- Na2AgInP2 [P-4m2]: PW91 cell volume 131.2 Å³, number of formula units Z 1
- rock salt cadmium(II) selenide: r²SCAN conventional cell volume 184.6 Å³, number of atoms in the cell 8
- Cd4O2TeSe [I-4]: SCAN+rVV10 cell volume V (Z = 2) 359.5 Å³
- SnGeSe2 [P4mm]: rVV10 unit cell volume 109.5 Å³, number of formula units Z 1
- Cd2Ga2Sn3 [P1]: GGA-PBEsol conventional cell volume 165.1 Å³, number of formula units Z 1, volume per atom 23.59 Å³
- divanadium trioxide [Ibca]: r2SCAN+U conventional cell volume (80 atoms) 832.0 Å³
- MgZnAlNbO6 [R3]: r²SCAN unit cell volume (hexagonal axes, 30 atoms) 302.1 Å³
- TaMo6Cr [Cmmm]: SevenNet-0 (machine-learned potential) volume of the unit cell 252.8 Å³, number of formula units Z 2
- Sn3S5 [Pm]: r2SCAN+rVV10 unit cell volume (Z = 6) 1130 Å³
- MgTaI4 [R-3m]: r2SCAN+D3(BJ) cell volume V (hexagonal axes, 18 atoms) 563.0 Å³
- TaW3Mo2 [P4/mmm]: MACE-MPA-0 (machine-learned potential) volume of the unit cell 97.41 Å³, number of atoms in the cell 6
- BaZnTe2O7 [Ama2]: SevenNet-l3i5 (machine-learned potential) cell volume V 655.5 Å³, number of atoms in the cell 44, volume per atom 14.90 Å³
- WPt2Te6 [C2/m]: SevenNet-l3i5 (machine-learned potential) unit cell volume (18 atoms) 488.6 Å³
- rock-salt InN [Fm-3m]: PET-OMAD-S (machine-learned potential) cell volume (Z = 4) 100.6 Å³
- RbBS4 [C2/c]: r2SCAN+rVV10 cell volume 592.6 Å³, number of formula units Z 4
- Hf3S3Se2Te [R3]: r2SCAN+D3(BJ) unit cell volume (hexagonal axes) 673.5 Å³, number of atoms in the cell 27
- FeCoPt [P3m1]: EAM (force field) unit cell volume 36.89 Å³, number of formula units Z 1, volume per atom 12.30 Å³
- BaAuI [Pnma]: r2SCAN+rVV10 cell volume V 420.0 Å³, number of atoms in the cell 12
- VMo4 [Fmmm]: GGA-PBE cell volume 306.6 Å³, number of formula units Z 4
- PtCuTeS [I-4m2]: GGA-PBEsol unit cell volume 284.0 Å³, number of atoms in the cell 16
- CaGaAsO [P63mc]: GGA-PBEsol cell volume 148.7 Å³, number of atoms in the cell 8
- boron nitride [P-6m2]: vdW-DF-cx cell volume (Z = 2) 34.89 Å³, volume per atom 8.722 Å³
- Fe10Co2P5 [C2/m]: r²SCAN conventional cell volume 389.3 Å³, number of formula units Z 2, volume per atom 11.45 Å³
- Cs2CaMnF6 [P4/mmm]: r2SCAN+U cell volume V 173.6 Å³, number of atoms in the cell 10, volume per atom 17.36 Å³